Simulation summary

La₄Sb₃Te (space group I4/mmm) was studied in r2SCAN+rVV10, where its CIE L* equals 66, its color coordinate a* equals -1, its b* (CIELAB color) equals 0.00 and its chroma C* equals 1.

La₂Ba₂Sb₂O (space group I4/mmm) was studied in r2SCAN+rVV10, where its CIE L* equals 65, its color coordinate a* equals -9, its b* (CIELAB color) equals -1 and its chroma C* equals 9.

Ga₂VNb (space group P4/mmm) was studied in DFT (r2SCAN), where its CIE L* equals 78, its color coordinate a* equals 6, its b* (CIELAB color) equals 9 and its chroma C* equals 10.

Ga₃CuY₂ (space group Fmmm) was studied in DFT (r2SCAN), where its CIE L* equals 72, its color coordinate a* equals 10, its b* (CIELAB color) equals 4 and its chroma C* equals 11.

Within DFT (r2SCAN), SnAg (space group P2₁/m) is found to have a CIE L* of 88, a color coordinate a* of 0.00, a b* (CIELAB color) of 1 and a chroma C* of 1.

ordered Hg₀.₅Zn₀.₅O (space group I4̄2d) was studied in DFT (r2SCAN), where its CIE L* equals 47, its color coordinate a* equals 1, its b* (CIELAB color) equals 1 and its chroma C* equals 1.

Within DFT (r2SCAN), PtPd₂Ni₄ (space group Cmmm) is found to have a CIE L* of 86, a color coordinate a* of 1, a b* (CIELAB color) of 5 and a chroma C* of 5.

CrVTa (space group Imma) was studied in DFT (r2SCAN), where its CIE L* equals 84, its color coordinate a* equals -1, its b* (CIELAB color) equals -1 and its chroma C* equals 1.

Within r2SCAN+rVV10, La3IrBiO (space group P21/m) is found to have a CIE L* of 73, a color coordinate a* of -5, a b* (CIELAB color) of 3 and a chroma C* of 5.

Within DFT (r2SCAN), WNb₁₄Sb (space group Cmmm) is found to have a CIE L* of 80, a color coordinate a* of 2, a b* (CIELAB color) of 4 and a chroma C* of 4.

AgPtMg₃ (space group Cmcm) was studied in DFT (r2SCAN), where its CIE L* equals 85, its color coordinate a* equals 2, its b* (CIELAB color) equals 1 and its chroma C* equals 2.

AlNb₄C₃ (space group P6₃/mmc) was studied in DFT (r2SCAN), where its CIE L* equals 80, its color coordinate a* equals 1, its b* (CIELAB color) equals 1 and its chroma C* equals 1.

Within DFT (r2SCAN), In₅RuSc (space group P4/mmm) is found to have a CIE L* of 77, a color coordinate a* of 2, a b* (CIELAB color) of -3 and a chroma C* of 4.

InAu₂Pd₆ (space group C2/m) was studied in DFT (r2SCAN), where its CIE L* equals 83, its color coordinate a* equals 0.00, its b* (CIELAB color) equals 5 and its chroma C* equals 5.

VAs2 (space group C2/m) was studied in DFT (r2SCAN), where its CIE L* equals 78, its color coordinate a* equals -1, its b* (CIELAB color) equals -1 and its chroma C* equals 1.

Ti₃CSbN (space group P3̄m1) was studied in DFT (r2SCAN), where its CIE L* equals 78, its color coordinate a* equals 6, its b* (CIELAB color) equals 10 and its chroma C* equals 12.